First-principles data

Calculations on orthorhombic Cs1 F6 Mn1 Tl1 in Imma, No. 74 with PBE+U yield a cell volume of 721.4 Å³ and a number of formula units Z of 4.
Calculations on triclinic Ga2 Hg1 S2 Se2 in P1, No. 1 with r2SCAN yield a cell volume of 171.9 Å³ and a number of atoms in the cell of 7.
Calculations on orthorhombic Ba3 O1 in Cmme, No. 67 with HSEsol+SOC yield a cell volume (Z = 4) of 856.1 Å³.
Calculations on tetragonal Cl2 Mg1 in P42/mnm, No. 136 with r2SCAN yield a cell volume of 130.2 Å³, a number of formula units Z of 2 and a volume per atom of 21.70 Å³.